Simulation summary

At the rev-vdW-DF2 level, LiSeAsS (#6) shows a unit cell volume (4 atoms) of 83.24 Å³.

According to DFT (LDA), BaAgAs (P63/mmc) has a unit cell volume (Z = 2) of 155.9 Å³ and a volume per atom of 25.99 Å³.